RbEuAsS$_{3}$ (P2$_{1}$/c); r²SCAN+rVV10; elastic constant (C44) 18.1 GPa; elastic constant (C55) 9.9 GPa; elastic constant (C66) 16.4 GPa; elastic constant (C15) -1.0 GPa; elastic constant (C25) 0.3 GPa; elastic constant (C35) -7.2 GPa
BaCaZnSb2 (Cmc21); r²SCAN+rVV10; rms displacement along one axis at 0 K (Ba) 0.043 Å; rms displacement along one axis at 0 K (Ca) 0.053 Å; rms displacement along one axis at 0 K (Zn) 0.051 Å; rms displacement along one axis at 0 K (Sb) 0.039 Å
SrLaMgSbO$_{6}$ (011) (Pc); DFT (r2SCAN); surface energy 1.53 J/m²
PtAu3 (R-3m), (11-20) surface, 8.5 Å film; DFT-LDA (remark: doubtful); density of states within about 0.2 eV of the Fermi level 0.465 states/eV per atom
Ba$_{6}$Au$_{5}$Bi (Immm); DFT (r2SCAN); resistivity times mean free path along worst axis 36.1 ×10⁻¹⁶ Ω m²
ScGa2 on GaN(000-1); r²SCAN with HSE06 band edges (remark: this method failed its lab check); electron barrier 0.45 eV; hole barrier 2.70 eV
C$_{11}$H$_{13}$BrN$_{2}$O$_{2}$ (P2$_{1}$); r²SCAN+rVV10; electron density of states mass 4.1 m_e; effective density of conduction states at 300 K 2.1e+20 per cm³; distance to the next conduction band 0.00 eV; hole mass 7.6 m_e; hole density of states mass 14 m_e; effective density of valence states at 300 K 1.3e+21 per cm³
CuNbO$_{3}$ (R3c); r²SCAN, an upper bound; depth of the polar well 1.9 meV per atom; barrier to reversing the polarisation 1.9 meV per atom
TiRe$_{4}$N$_{3}$ (P$\bar{6}$m2); revTPSS; formation energy -0.45 eV per atom
barylite-1O (BaBe$_{2}$Si$_{2}$O$_{7}$), substitutional lithium impurity at the beryllium site (Li$_{Be}$); r²SCAN with HSE06 band edges; zero phonon line (electron capture at charge 0) 5.80 eV; relaxation energy (electron capture at charge 0) 1.39 eV; mean phonon energy (electron capture at charge 0) 78 meV; lower bound on the Huang Rhys factor (electron capture at charge 0) 17.8; classical barrier to nonradiative capture (electron capture at charge 0) 3.48 eV; emission peak if radiative (electron capture at charge 0) 4.40 eV
Ba9Sn3N2 (P-3m1), (10-10) surface, ending in half a plane of BaSn over 2 Ba; DFT (r2SCAN); work function 2.48 eV
Pt$_{2}$AuZn (P4/mmm); DFT (r2SCAN); root-mean-square Fermi velocity 9.59 10⁵ m/s; plasma frequency along a 7.52 eV; plasma frequency along b 7.52 eV; plasma frequency along c 7.21 eV
Ni$_{5}$Ge$_{3}$(110) (C2) on HfZrO$_{4}$(101) (P$\bar{1}$) [baddeleyite (-101)]; r²SCAN+rVV10 with HSE06 band edges (remark: this method failed a lab check: a barrier's change between two metals on one substrate); electron barrier 1.72 eV; hole barrier 3.65 eV
Hf$_{3}$TaC$_{2}$As$_{2}$ (P3m1); DFT (r2SCAN); states at Fermi level with spin-orbit coupling 0.38 per eV per atom
Lu2MoO6 (C2/c), gap: HSE06, wavelength: 589, thickness: 500; r²SCAN with independent particles and HSE06's gap, at 589 nm; refractive index at 589 nm, if that lies below the direct gap 2.24; birefringence at 589 nm, if that lies below the direct gap 0.127
non-crystalline O-Nb (28.6 at.% Nb, balance O), vacant oxygen site (Va$_{O}$); hybrid DFT (HSE06) (remark: this method failed its lab check; a learned potential made the glass); standard deviation over sites of the transition level above valence band (+2/+1) 0.15 eV
CuZn$_{2}$Ga$_{8}$ (P4/mmm); DFT (r2SCAN); states at the Fermi level 0.34 per eV per atom
PtPd$_{3}$Au$_{2}$ (P4/mmm), neutral palladium antisite on the gold site (Pd$_{Au}$), 24-atom supercell, referenced to the pure elements; r²SCAN-L (remark: doubtful: it includes the strain energy of another functional's geometry); formation energy 0.03 eV
C7H9CoNO7 (P-1, triclinic); r²SCAN+U+rVV10 shifted to the HSE06 gap; refractive index at long wavelengths 1.74; electronic permittivity 3.02; refractive index at 589 nm 1.77; birefringence at long wavelengths 0.224; birefringence at 589 nm 0.250; Abbe number 28
LaF (P-3m1); DFT (r2SCAN); density 5.59 g/cm³; energy above competing phases 40 meV/atom; cohesive energy 5.37 eV/atom; states at Fermi level 0.32 per eV per atom
Sr$_{2}$LaBiO$_{6}$ (C2/m); r²SCAN shifted to the HSE06 gap; onset of direct absorption at 1 per μm 4.00 eV; theoretical onset above band gap 0.60 eV; onset of direct absorption at 10 per μm 4.31 eV; direct absorption at 589 nm 0.00 per μm; efficiency of an ideal solar cell 0.5 μm thick by direct absorption 0.0 %
Zn$_{3}$S$_{2}$Se (P$\bar{4}$m2); DFT (PBEsol); electron effective mass 0.14 electron masses
Ag2ZnSnS4 (I-42m); hybrid DFT (HSE06); volume 23.2 Å³ per atom
K$_{5}$CuSb$_{2}$ (R$\bar{3}$m); r²SCAN+rVV10; electrons per atom (filled shells, K 3p) 6.0; band centre from the valence band top (filled shells, K 3p) -14.97 eV; electrons per atom (filled shells, Cu 3d) 9.8; band centre from the valence band top (filled shells, Cu 3d) -1.96 eV; electrons per atom (filled shells, Sb 5s) 1.7; band centre from the valence band top (filled shells, Sb 5s) -8.02 eV